DFT results

crystal & space group & case & theory & ε∞ (scissor-corrected to the HSE06 gap) & static permittivity εs (HSE06-corrected band gap) \\
\hline
Al₃LiSiAs₂ & P3m1, No. 156 & carriers: holes & PBEsol, with the gap widened to HSE06's & 10.4 & 12.9 \\